DFT results

1. MgGe(SO4)3 (space group R3c): r2SCAN (remark: without LO-TO splitting) highest phonon wavenumber at q = 0 (without LO–TO splitting) 1384 cm-1
2. hexagonal BaReO3 (space group P6_3/mmc, no. 194), (11-22) slab: r2SCAN E_vac − E_VBM 3.59 eV